Simulation summary

compound, symmetry, functional, result, lab value
SrSnSe3, Pnma, r2SCAN+rVV10, bulk over shear modulus 1.93; longitudinal sound speed 3.94 km/s; transverse sound speed 2.18 km/s; mean sound speed 2.43 km/s; Debye temperature 245 K; minimum lattice thermal conductivity 0.53 W/(m K), -
AlCo2Mn, "Fm-3m, no. 225", r2SCAN meta-GGA, magnetic moment 1.03 μB per atom, saturation moment per atom = 1.01 μB (bulk)